First-principles data

2H-Si | GFN1-xTB (tight binding) | conventional cell volume 88.11 Å³ | number of atoms in the cell 4
PbMg2SeTe2 [Cm] | r2SCAN | conventional cell volume (12 atoms) 416.8 Å³ | volume per atom 34.73 Å³